Computed values

Mg2NbN3 (space group C2/m)
functional: r²SCAN
density: 4.88 g cm⁻³
formation energy ΔEcp relative to the most competing phases: 18 meV/atom
cohesion energy: 5.26 eV per atom

chalcopyrite copper indium ditelluride
functional: GGA-PBE
density: 5.75 g cm⁻³
formation energy ΔEcp relative to the most competing phases: -40 meV/atom
cohesion energy: 2.94 eV per atom
N(EF): 0.003 per eV per atom
experiment: density 6.1 g/cm³ (chalcopyrite), cohesive energy 2.78 eV per atom (heat of atomization)

AuLi2Na2 (space group P4/nmm, no. 129)
functional: r2SCAN, from the optical spectrum
ħω_p (Drude): 5.65 eV

ZnRh3Er2 (space group P-3m1, no. 164)
functional: GGA-PBEsol
density: 11.73 g cm⁻³
N(EF): 0.25 per eV per atom

tungsten aluminium boride MAB phase
functional: GGA-PBEsol
average linear CTE at 300 K from full quasi-harmonic PBEsol calculations: 7.0 ppm/K
absolute ratio of negative- to positive-Grüneisen mode contributions to thermal expansion at 300 K (PBEsol): 0.0 %

WBeN2 (space group P-6m2, no. 187)
functional: r²SCAN
density: 8.93 g cm⁻³
cohesion energy: 6.02 eV per atom

hexagonal InGaO3 (space group P63/mmc), at 6 GPa
functional: GGA-PBEsol
lowest optical phonon frequency at Γ (imaginary shown as negative): 83.97 cm⁻¹
average κL at 300 K: 23.83 W/(m K)
κL perpendicular to c at 300 K: 23.85 W/(m K)
phonon thermal conductivity along the c-axis at 300 K: 23.81 W/(m K)
average lattice thermal conductivity of the isotopically pure crystal at 300 K: 23.94 W/(m K)

Mo3N2 (space group R3m, no. 160)
functional: GGA-PBEsol
V/N: 11 Å³ per atom

GaSb with 40% AlSb, doped with 10^19.1 cm⁻³ Be, grown at 700 °C with anion share 1 and 10^−3 bar of hydrogen, annealed at 350 °C
functional: r2SCAN
decimal logarithm of the hole number density per cubic centimetre: 19.10
acceptor level above the valence band maximum: 0.0177 eV
log₁₀ of the solute saturation concentration in cm⁻³: 20.50
chemical potential excess over saturation: -0.643 eV

Sr3Al2Sn2 (space group Immm)
functional: GGA-PBE
E_f: -0.5 eV per atom

Ta2AsP (space group Imm2, no. 44)
functional: GGA-PBE
density: 11.58 g cm⁻³
mean NN distance: 2.561 angstrom
unit cell dimension a: 3.380 angstrom
cell parameter along the b axis: 3.421 angstrom
unit-cell parameter c: 11.60 angstrom
mean bond length at the Ta site for 6-fold coordination: 2.587 angstrom

D022 titanium trialuminide (space group I4/mmm, no. 139), (001) biaxial strain, ε = -0.75%
functional: GGA-PBEsol
V/N: 15 Å³ per atom

PdK2Te2 (space group Immm, no. 71)
functional: r2SCAN+rVV10
remark: without LO-TO splitting
highest phonon wavenumber at q = 0 (without LO–TO splitting): 197 cm⁻¹

Ta3Te2 (space group Cmme, no. 67)
functional: r2SCAN+rVV10
density: 8.86 g cm⁻³
formation energy ΔEcp relative to the most competing phases: 93 meV/atom
cohesion energy: 6.21 eV per atom
N(EF): 0.22 per eV per atom

Nb2WTa (space group Fm-3m, no. 225)
functional: GGA-PBEsol
Debye temperature ΘD from the average sound velocity: 273.9 K

macedonite (lead titanium oxide)
functional: HSE
calculated band-gap energy: 2.9 eV

CsSbO2 (space group P-4, no. 81)
functional: r²SCAN
E_f: -1.6 eV per atom

Cr2SiO6 (space group P42/mnm, no. 136)
functional: r²SCAN
E_f: -2.4 eV per atom

TcClF3 (space group P-4c2, no. 116)
functional: r²SCAN
maximum magnetic moment on an individual atom: 1.48 μ_B
saturation magnetic polarisation Js: 0.00 T
lowest energy among non-FM spin configurations, referenced to FM: -54 meV per magnetic atom

AgPdAuIn (space group P3m1, no. 156)
functional: SevenNet-0 (machine-learned potential)
lowest optical phonon frequency at Γ (imaginary shown as negative): 76.15 cm⁻¹

MgZnTe2 (space group P63mc)
functional: GGA-PBEsol
lowest optical phonon frequency at Γ (imaginary shown as negative): 22.66 cm⁻¹
average κL at 300 K: 7.308 W/(m K)
κL perpendicular to c at 300 K: 7.691 W/(m K)
phonon thermal conductivity along the c-axis at 300 K: 6.541 W/(m K)
average lattice thermal conductivity of the isotopically pure crystal at 300 K: 7.508 W/(m K)

Ge3SiO8 (space group P2/m), +1% biaxial strain in the (100) plane
functional: HSE06@PBE
calculated band-gap energy: 4.1 eV

YBr (yttrium monobromide) (space group C2/m, no. 12)
functional: r2SCAN+rVV10
net spin moment: 0.1 μB per atom

BiNaSe2 (space group R-3m, no. 166)
functional: vdW-DF-C09
V/N: 27 Å³ per atom